Calculated properties

## La8Rh3IrAu4 (space group R-3m)
r2SCAN meta-GGA results
CIELAB lightness L*: 78
colour parameter a*: 7
b* value: 9
chroma in the CIE L*a*b* colour space: 12

## CaMnCuC (space group P4/nmm)
r2SCAN meta-GGA results
CIELAB lightness L*: 75
colour parameter a*: 2
b* value: 12
chroma in the CIE L*a*b* colour space: 12

## Ti3In2Al (space group P4/mmm)
r2SCAN meta-GGA results
CIELAB lightness L*: 76
colour parameter a*: 0.00
b* value: 3
chroma in the CIE L*a*b* colour space: 3

## LaMgZn4 (space group P6/mmm)
r2SCAN meta-GGA results
CIELAB lightness L*: 79
colour parameter a*: 1
b* value: -4
chroma in the CIE L*a*b* colour space: 4

## Ti2Ni2Cu2InGa (space group P-4m2)
r2SCAN meta-GGA results
CIELAB lightness L*: 72
colour parameter a*: -2
b* value: 0.00
chroma in the CIE L*a*b* colour space: 2

## Sc2Ag2Al (space group Cmmm)
r2SCAN meta-GGA results
CIELAB lightness L*: 80
colour parameter a*: 0.00
b* value: 7
chroma in the CIE L*a*b* colour space: 7

## MgAu3Sn (space group Pmmn)
r2SCAN meta-GGA results
CIELAB lightness L*: 90
colour parameter a*: 0.00
b* value: 5
chroma in the CIE L*a*b* colour space: 5

## Sc2MnGeC (space group P4/mmm)
r2SCAN meta-GGA results
CIELAB lightness L*: 72
colour parameter a*: 0.00
b* value: -2
chroma in the CIE L*a*b* colour space: 2

## TiNb6Rh2 (space group C2/m)
r2SCAN meta-GGA results
CIELAB lightness L*: 85
colour parameter a*: 0.00
b* value: 7
chroma in the CIE L*a*b* colour space: 7

## La2ScInO (space group P4/mmm)
r2SCAN meta-GGA results
CIELAB lightness L*: 77
colour parameter a*: 0.00
b* value: -1
chroma in the CIE L*a*b* colour space: 1

## Co2Ga (space group I4/mmm)
r2SCAN meta-GGA results
CIELAB lightness L*: 78
colour parameter a*: 2
b* value: 10
chroma in the CIE L*a*b* colour space: 10

## dicalcium ruthenate (Ca2RuO4) (space group I4/mmm)
r2SCAN meta-GGA results
CIELAB lightness L*: 49
colour parameter a*: -10
b* value: -4
chroma in the CIE L*a*b* colour space: 11